Formula & Symmetry & Theory & Remark & Result \\
\hline
Zr$_2$NbN$_3$ & R3m & r2SCAN meta-GGA & - & magnetic moment 0.00 μB/formula unit \\
Fe4MnPdPt4Ni2 & P4mm & r2SCAN meta-GGA & another spin order may be lower & net moment 19.89 μB/formula unit \\
PdAu$_2$Be$_3$ & P$\bar{3}$m1 & r2SCAN meta-GGA & - & magnetic moment 0.00 μB/formula unit \\
Ni$_2$Au & I4/mmm & DFT (PBEsol) & another spin order may be lower & magnetic moment 1.08 μB per formula unit \\
thallium pyrovanadate (Tl$_4$V$_2$O$_7$) & P$\bar{3}$m1 & r2SCAN meta-GGA & - & magnetic moment 0.00 μB per formula unit \\
ThMo$_2$Si$_2$C & P4/mmm & r2SCAN meta-GGA & - & net moment 0.00 μB/formula unit \\
CrRhF6 & R32 & r2SCAN+U & - & total spin moment 0.00 μB per formula unit \\
tricarbon tetranitride (C$_3$N$_4$) & P6$_3$/m & r2SCAN meta-GGA & - & magnetic moment per formula unit 0.00 μB \\